Li1 Pd7 in Fm3̄m, No. 225 / r2SCAN (remark: the magnetic order is undecided) / total magnetic moment per formula unit 1.58 μB